Computed values

Er2HfS5 [Pnma], missing Er atom by HSE06 hybrid DFT (remark: 4f levels left out) => trap level Et − Ev (-/+) 0.70 eV, trap depth Ec − Et (-/+) 1.37 eV, trap level Et − Ev (3-/-) 0.88 eV, trap depth Ec − Et (3-/-) 1.19 eV